Simulation summary

With MACE-MPA-0 (machine-learned potential), we obtain for Au3Ga in Immm (remark: doubtful: it relaxed to a cell whose proportions differ from the given one's by over 8%) a conventional cell volume (Z = 2) of 142.0 Å³. With DFT-r2SCAN, we obtain for γ-titanium monoaluminide in P4/mmm a volume of the unit cell of 32.11 Å³ and a number of atoms in the cell of 2.